{"compound": "AgMnF4", "space_group": "P21/c", "method": "r2SCAN+U", "maximum phonon frequency [cm-1]": 655, "frequency of the highest longitudinal optical (LO) mode at the Γ point [cm-1]": 640, "average phonon frequency ⟨ω⟩ [cm-1]": 246, "TD derived from the average phonon frequency [K]": 471, "widest phononic band gap [cm-1]": 58, "energy of zero-point lattice vibrations [meV per atom]": 45.7}